* TiSi (001)/Bi2GeTe4 (0001) junction: r²SCAN+rVV10 smallest cross-interface atomic separation 2.72 angstrom
* HfTe3 (001)/AlF3 (11-20) junction: r²SCAN+rVV10 smallest cross-interface atomic separation 3.42 angstrom, dipole potential step across the interface -0.28 eV
* CoSi (100)/MgO (100) junction, coincidence cell 2: r²SCAN+rVV10 smallest cross-interface atomic separation 2.22 angstrom, dipole potential step across the interface 2.52 eV
* tetragonal YSi2 (101)/MgTe2O5 (010) junction: r²SCAN+rVV10 smallest cross-interface atomic separation 1.85 angstrom, dipole potential step across the interface -0.33 eV
* ZrRu (100)/hexagonal MoS2 (0001) junction: r²SCAN+rVV10 smallest cross-interface atomic separation 2.55 angstrom, dipole potential step across the interface -0.64 eV
* SnO2 (100)/SiO2 (001) [P41212] junction: r²SCAN+rVV10 smallest cross-interface atomic separation 1.67 angstrom, dipole potential step across the interface -3.63 eV
* Cu2CdGeTe4 (001)/ZnGa2O4 (100) junction: r²SCAN+rVV10 smallest cross-interface atomic separation 1.89 angstrom, dipole potential step across the interface -1.07 eV
* Sn (100)/YOF (0001) junction: r²SCAN+rVV10 smallest cross-interface atomic separation 3.01 angstrom, dipole potential step across the interface 0.18 eV